Computed values

compound & space group & theory & remark & result \\
\hline
HgZnSi$_2$As$_4$ & I$\bar{4}$ & DFT (r2SCAN) & - & net magnetic moment 0.00 μB per formula unit \\
K$_2$NiSe$_2$ & Ibam & DFT (r2SCAN) & - & total magnetic moment 0.00 μB/formula unit \\
TiNbVN$_3$ & C2 & DFT (PBEsol) & - & total magnetic moment 0.31 μB per formula unit \\
Tc2AlSi & Fm-3m & DFT (PBE) & - & magnetic moment 0.00 μB/formula unit \\
Bi$_7$AuGe$_8$Te$_{20}$ & Cm & r2SCAN+rVV10 & - & net moment per formula unit 0.00 μB \\
SrGa$_2$O(BO$_3$)$_2$ & R$\bar{3}$c & hybrid DFT (HSE06) & - & total magnetic moment per formula unit 0.00 μB \\
LaRuN$_2$ & P4/mmm & DFT (PBEsol) & - & magnetic moment 0.00 μB per formula unit \\
K2NiO2 & I4/mmm & hybrid DFT (HSE06) & other calculations of this phase find no net moment & magnetic moment 2.0 μB per formula unit \\